DFT results

With DFT-r2SCAN, we obtain for LaAu2Sb in Pmmn a reflectance (450 nm) of 44 %, a reflectance (550 nm) of 51 %, a reflectance (633 nm) of 54 % and a reflectance (650 nm) of 56 %. With DFT-r2SCAN, we obtain for Y6As2PS3 in C2/m a reflectance (450 nm) of 24 %, a reflectance (550 nm) of 16 %, a reflectance (633 nm) of 5 % and a reflectance (650 nm) of 3 %. With DFT-r2SCAN, we obtain for Mg6AgZn2 in P-3m1 a reflectance (450 nm) of 85 %, a reflectance (550 nm) of 87 %, a reflectance (633 nm) of 84 % and a reflectance (650 nm) of 84 %. With DFT-r2SCAN, we obtain for Y3Mg3CuAuAl in P-6 a reflectance (450 nm) of 55 %, a reflectance (550 nm) of 67 %, a reflectance (633 nm) of 64 % and a reflectance (650 nm) of 64 %.